the junction between GaP and GaAs₀.₁₂₅P₀.₈₇₅, pseudomorphic on GaP(001) was studied in HSE06+SOC, where its CBO (second layer − the first layer) equals -0.009 eV, its VBO (first layer − the second layer) equals -0.115 eV, its theoretical Eg(first layer) equals 2.218 eV and its theoretical Eg(second layer) equals 2.095 eV.
Within a dielectric-dependent hybrid+SOC, the junction between LaAl₀.₂₅Y₀.₇₅O₃ and LaScO₃, pseudomorphic on LaScO₃(001) (remark: this method failed a lab check: barrier for electrons) is found to have a CBO (second layer − the first layer) of -0.551 eV.
Within HSE06+SOC, the junction between Si₀.₅Ge₀.₅ and Si₀.₈₄₃₇₅Ge₀.₁₅₆₂₅, pseudomorphic on Si₀.₅Ge₀.₅(001) is found to have a CBO (second layer − the first layer) of -0.312 eV, a VBO (first layer − the second layer) of 0.192 eV, a theoretical Eg(first layer) of 0.968 eV and a theoretical Eg(second layer) of 0.849 eV.
the junction between In₀.₈₇₅Ga₀.₁₂₅P and InAs₀.₃₁₂₅P₀.₆₈₇₅, pseudomorphic on InP(110) was studied in HSE06+SOC, where its CBO (second layer − the first layer) equals -0.072 eV, its VBO (first layer − the second layer) equals -0.199 eV, its theoretical Eg(first layer) equals 1.314 eV and its theoretical Eg(second layer) equals 1.043 eV.
the junction between Si₀.₆₂₅Ge₀.₃₇₅ and Si₀.₅Ge₀.₅, pseudomorphic on Si₀.₅Ge₀.₅(001) was studied in HSE06+SOC, where its CBO (second layer − the first layer) equals 0.126 eV, its VBO (first layer − the second layer) equals -0.078 eV, its theoretical Eg(first layer) equals 0.920 eV and its theoretical Eg(second layer) equals 0.968 eV.
the junction between Al₀.₃₁₂₅Ga₀.₆₈₇₅As₀.₅Sb₀.₅ and InP, pseudomorphic on InP(001) was studied in HSE06+SOC, where its CBO (second layer − the first layer) equals -0.458 eV, its VBO (first layer − the second layer) equals 0.691 eV, its theoretical Eg(first layer) equals 1.15 eV and its theoretical Eg(second layer) equals 1.38 eV.
Within HSE06+SOC, the junction between AlAs₀.₂₅P₀.₇₅ and Al₀.₆₈₇₅Ga₀.₃₁₂₅P, pseudomorphic on Al₀.₈₇₅Ga₀.₁₂₅P(001) is found to have a CBO (second layer − the first layer) of 0.171 eV, a VBO (first layer − the second layer) of 0.034 eV, a theoretical Eg(first layer) of 2.023 eV and a theoretical Eg(second layer) of 2.227 eV.
Within HSE06+SOC, the junction between Al₀.₆₂₅Ga₀.₃₇₅As₀.₇₅Sb₀.₂₅ and GaAs₀.₁₈₇₅Sb₀.₈₁₂₅, pseudomorphic on InP(001) is found to have a CBO (second layer − the first layer) of -0.153 eV, a VBO (first layer − the second layer) of -0.686 eV, a theoretical Eg(first layer) of 1.469 eV and a theoretical Eg(second layer) of 0.630 eV.
Within HSE06+SOC, the junction between In₀.₉₃₇₅Al₀.₀₆₂₅P and AlP₀.₃₇₅Sb₀.₆₂₅, pseudomorphic on InP(001) is found to have a CBO (second layer − the first layer) of 0.405 eV, a VBO (first layer − the second layer) of -0.505 eV, a theoretical Eg(first layer) of 1.48 eV and a theoretical Eg(second layer) of 1.38 eV.
Within HSE06+SOC, the junction between Ge and Si₀.₈₄₃₇₅Ge₀.₁₅₆₂₅, pseudomorphic on Si₀.₉₃₇₅Ge₀.₀₆₂₅(110) is found to have a CBO (second layer − the first layer) of -0.131 eV, a VBO (first layer − the second layer) of 0.919 eV, a theoretical Eg(first layer) of 0.239 eV and a theoretical Eg(second layer) of 1.027 eV.
Within HSE06+SOC, Al0.125Ga0.875As/Al0.25Ga0.75As on GaAs(001) is found to have a CBO (second layer − the first layer) of 0.111 eV, a VBO (first layer − the second layer) of 0.0737 eV, a theoretical Eg(first layer) of 1.44 eV and a theoretical Eg(second layer) of 1.62 eV.
Within HSE06+SOC, the junction between ZnS₀.₂₅Te₀.₇₅ and MgS, pseudomorphic on ZnSe₀.₉₄Te₀.₀₆(110) is found to have a CBO (second layer − the first layer) of -0.0161 eV, a VBO (first layer − the second layer) of 2.58 eV, a theoretical Eg(first layer) of 1.93 eV and a theoretical Eg(second layer) of 4.49 eV.
Within HSE06+SOC, the junction between Hg₀.₅Mg₀.₅S and Cd₀.₁₂₅Mg₀.₈₇₅S, pseudomorphic on InP(001) is found to have a CBO (second layer − the first layer) of 1.264 eV, a VBO (first layer − the second layer) of 0.609 eV, a theoretical Eg(first layer) of 1.959 eV and a theoretical Eg(second layer) of 3.832 eV.
Within HSE06+SOC, the junction between InAs₀.₀₆₂₅P₀.₉₃₇₅ and InAs₀.₃₁₂₅P₀.₆₈₇₅, pseudomorphic on InP(001) is found to have a CBO (second layer − the first layer) of -0.119 eV, a VBO (first layer − the second layer) of -0.170 eV, a theoretical Eg(first layer) of 1.309 eV and a theoretical Eg(second layer) of 1.020 eV.
the junction between In₀.₁₂₅Al₀.₆₈₇₅Ga₀.₁₈₇₅P and In₀.₁₂₅Al₀.₈₇₅As₀.₉₃₇₅P₀.₀₆₂₅, pseudomorphic on In₀.₂₅Ga₀.₇₅P(110) was studied in HSE06+SOC, where its CBO (second layer − the first layer) equals -0.113 eV, its VBO (first layer − the second layer) equals -0.553 eV, its theoretical Eg(first layer) equals 2.20 eV and its theoretical Eg(second layer) equals 1.53 eV.
Within HSE06+SOC, the junction between In₀.₃₇₅Al₀.₁₈₇₅Ga₀.₄₃₇₅As and In₀.₃₁₂₅Al₀.₆₈₇₅As₀.₄₃₇₅P₀.₅₆₂₅, pseudomorphic on In₀.₀₆₂₅Ga₀.₉₃₇₅As(001) is found to have a CBO (second layer − the first layer) of 0.273 eV, a VBO (first layer − the second layer) of 0.629 eV, a theoretical Eg(first layer) of 1.124 eV and a theoretical Eg(second layer) of 2.027 eV.